Computed values

Within DFT-r2SCAN, B1 Pt6 Y2 (space group P-3m1, No. 164) is found to have a wavelength (dip in reflectance) of 550 nm and a reflectance (dip in reflectance) of 49 %.

Within DFT-r2SCAN, Ac1 B1 S3 (space group Pna21, No. 33) is found to have a r2SCAN gap without the coupling of 3.14 eV.

Within mBEEF, ordered Ba0.75Ca0.25Te (space group Cmmm, No. 65) (remark: doubtful) is found to have an electron effective mass of 0.42 m_e.

Within DFT-r2SCAN, Er1 F1 S1 (space group P4/nmm, No. 129) is found to have a density of 7.72 g/cm³ and an energy above competing phases of -3 meV/atom. Experiment gives it a density of 7.63 g/cm³ (tetragonal PbFCl type, X-ray density).

Cu4 P8 Si1 (space group I41/a, No. 88) was studied in DFT-r2SCAN, where its thermal pressure at 300 K (a) equals 3.4 MPa/K, its thermal pressure at 300 K (b) equals 3.4 MPa/K and its thermal pressure at 300 K (c) equals 3.1 MPa/K.

Within DFT-r2SCAN, Al3 Au1 Hf3 Ir2 (space group P-62m, No. 189) is found to have a wavelength (dip in reflectance) of 520 nm and a reflectance (dip in reflectance) of 50 %.

Au6Zn (space group R-3m) was studied in DFT-r2SCAN, where its mean Bader charge (Au) equals -0.12 e and its mean Bader charge (Zn) equals 0.70 e.

C4H6N8O8 (space group P21) was studied in r2SCAN+rVV10, where its formation energy equals -0.09 eV/atom.

ordered Zr0.5Ti0.5Ir2Cu (space group P4/mmm, No. 123) was studied in SOGGA, where its density of states within about 0.4 eV of the Fermi level equals 0.735 states/eV per atom.

Ga1 In1 S2 Se1 (space group Cmc21, No. 36) was studied in r2SCAN+rVV10, where its bulk modulus equals 38 GPa.

In1 Mn1 Ni2 (110) (space group Fm-3m, No. 225) (outermost layer In1 Mn1 Ni2, subsurface In1 Mn1 Ni2) was studied in DFT-r2SCAN, where its tensile surface stress averaged over directions equals 2.7 N/m.

Within r2SCAN+U and HSE06, α-FeSO4 (space group Cmcm) is found to have a static dielectric constant of 7.2. In the lab, FeSO4 (phase not stated) shows a static permittivity of 14.2 (288 K).